Calculated properties

At the HSE06 hybrid DFT level, InLiF$_4$ (Pbcn) shows a formation energy per atom of -2.80 eV per atom. At the r2SCAN meta-GGA level, MgPd3Au2 (P-62m) shows a formation energy per atom of -0.36 eV per atom. At the r2SCAN meta-GGA level, Cu2ZnSiSe2Te2 (C2) shows a formation energy per atom of -0.34 eV per atom. According to r2SCAN+rVV10, Al$_2$SbAs (P$\bar{4}$m2) has a formation energy per atom of -0.39 eV per atom. At the r2SCAN meta-GGA level, Al$_5$IrFe$_4$ (P4/mmm) (remark: doubtful: it relaxed to a cell whose proportions differ from the given one's by over 8%) shows a formation energy per atom of -0.33 eV per atom. At the r2SCAN+rVV10 level, La$_6$NTe$_5$ (C2/m) shows a formation energy per atom of -1.72 eV per atom. At the r2SCAN+D4+SOC level, AgSbS (C2/m) shows a formation energy per atom of -0.09 eV per atom. According to r2SCAN+rVV10, Dy$_2$Tl$_3$SbTe$_6$ (C2/m) has a formation energy per atom of -0.90 eV per atom. At the DFT (PBEsol) level, Al$_2$Co$_5$FeV$_4$ (I4/mmm) shows a formation energy per atom of -0.30 eV per atom. According to BEEF-vdW, sphalerite-type cadmium(II) selenide has a formation energy per atom of -0.63 eV per atom. When CdSe (α, P63mc) is measured, the formation enthalpy is -143.1 kJ/mol (298.15 K, selected value from second and third law evaluations, vapour pressure and EMF). At the r2SCAN meta-GGA level, Au$_5$MgBa$_4$ (P2$_1$/m) shows a formation energy per atom of -0.73 eV per atom. According to r2SCAN meta-GGA, Zr6CN (P-31c) has a formation energy per atom of -0.74 eV per atom. At the r2SCAN meta-GGA level, defect chalcopyrite HgGa2S4 (I-4) shows a formation energy per atom of -0.68 eV per atom. At the r2SCAN meta-GGA level, Ce2(CN2)N2 (P-3m1) shows a formation energy per atom of -1.24 eV per atom. According to HSE06 hybrid DFT, ScVO$_8$Se$_2$ (P2$_1$/c) has a formation energy per atom of -1.86 eV per atom. According to r2SCAN meta-GGA, NpSc$_2$PbO$_8$ (Cmmm) has a formation energy per atom of -2.83 eV per atom. According to BLYP, TiHfCN (P$\bar{6}$m2) (remark: doubtful: it includes the strain energy of another functional's geometry) has a formation energy per atom of -1.12 eV per atom. According to HSE06 hybrid DFT, HgSn$_2$PbS$_4$ (Cmmm) (remark: doubtful: it includes the strain energy of another functional's geometry) has a formation energy per atom of -0.29 eV per atom. At the r2SCAN+U+rVV10 level, Co$_3$Tl$_2$Br$_8$ (C2/m) shows a formation energy per atom of -0.71 eV per atom. According to HSE06+D3, InGa3Sb4 (P-43m) has a formation energy per atom of -0.15 eV per atom. According to r2SCAN meta-GGA, Ir$_2$RhCo (I$\bar{4}$m2) has a formation energy per atom of 0.00 eV per atom. At the r2SCAN+rVV10 level, Na$_2$I$_3$Br$_6$ (C2/c) shows a formation energy per atom of -0.65 eV per atom. According to r2SCAN meta-GGA, B2 CoFe has a formation energy per atom of -0.22 eV per atom. According to r2SCAN meta-GGA, AuScAs$_2$ (P4/nmm) has a formation energy per atom of -0.65 eV per atom. At the r2SCAN+D4 level, BGSe (BaGa$_4$Se$_7$) (Pc) shows a formation energy per atom of -1.03 eV per atom. According to SevenNet-l3i5 (machine-learned potential), Ba$_4$GeTeIBr (Imma) (Imma configuration, 50% heteroatomic pairs) has a formation energy per atom of -1.49 eV per atom. At the rSCAN level, aluminium monoselenide (AlSe) (I4/mmm) (remark: doubtful: it includes the strain energy of another functional's geometry) shows a formation energy per atom of -0.64 eV per atom. At the PET-OMat-S (machine-learned potential) level, PtNi7Si8 (Cm) shows a formation energy per atom of -0.49 eV per atom. According to r2SCAN+SOC, Ga$_2$InZnBa (Imm2) has a formation energy per atom of -0.45 eV per atom. At the r2SCAN meta-GGA level, Mn$_7$BiO$_{12}$ (Im$\bar{3}$) shows a formation energy per atom of -1.96 eV per atom. At the r2SCAN meta-GGA level, Ba3In4O9 (R32) shows a formation energy per atom of -2.27 eV per atom. At the r2SCAN+rVV10 level, C20H12FIO2S (P-1) shows a formation energy per atom of -0.07 eV per atom.